First-principles data

Formula & Space group & Functional & Result \\
\hline
WMoGe2Si2 & Amm2 & DFT (LDA) & unit cell volume (24 atoms) 335.2 Å³ \\
α-cristobalite-like CO2 & P41212 & PET-MAD-S 1.6+D3(BJ) (machine-learned potential) & volume of the unit cell 88.78 Å³; number of atoms in the cell 12 \\
SnSi3Ge4 & Fmm2 & GFN1-xTB (tight binding) & unit-cell volume 772.8 Å³; number of atoms in the cell 32 \\
InAl3P3As & P3m1 & GFN1-xTB (tight binding) & unit-cell volume (8 atoms) 181.3 Å³ \\
chalcopyrite AlAgS$_2$ & - & AM05 & unit cell volume (Z = 4) 336.8 Å³ \\
MnCo2Al & Fm-3m & PET-OMat-S (machine-learned potential) & conventional cell volume (Z = 4) 183.7 Å³; volume per atom 11.48 Å³ \\
Hf2Ru5ZnB2 & P4/mbm & DFT (r2SCAN) & unit cell volume (20 atoms) 263.0 Å³ \\
Pd$_3$NiPt$_4$Si$_4$ & I$\bar{4}$2m & HSE12 & cell volume 333.6 Å³; number of formula units Z 2; volume per atom 13.90 Å³ \\
Li$_3$PSSe$_3$ & Cm & DFT (r2SCAN) & unit cell volume (Z = 2) 353.7 Å³ \\
Bi$_2$Se$_3$ & P6$_3$mc & vdW-DF3-opt2 & unit-cell volume 290.9 Å³; number of formula units Z 2 \\
ordered Sc$_{0.75}$Ga$_{0.25}$N & Cmmm & hybrid DFT (HSE06) & cell volume (16 atoms) 174.7 Å³; volume per atom 10.92 Å³ \\
claudetite (As$_2$O$_3$) & P2$_1$/c & DFT (r2SCAN) & unit-cell volume (20 atoms) 325.8 Å³ \\
BrCs$_{4}$IO & I4mm, no. 107 & SevenNet-0 (machine-learned potential) & unit cell volume (Z = 2) 641.3 Å³ \\
FeNa$_2$SiS$_4$ & I$\bar{4}$ & DFT (r2SCAN) & volume of the conventional unit cell (16 atoms) 356.5 Å³ \\
Sr2ZrTiO6 & I4/m & rigid-ion Morse (force field) & unit cell volume (20 atoms) 262.0 Å³ \\
Hf4Os7Ge6 & Im-3m & DFT (r2SCAN) & cell volume (34 atoms) 537.5 Å³ \\